Computed values

At the PBE level, AlGaNP in Pm shows a unit cell volume of 377.6 Å³ and a number of atoms in the cell of 24.
At the r2SCAN level, BaZn2AlSi in Fmm2 shows a conventional cell volume of 429.1 Å³ and a number of atoms in the cell of 20.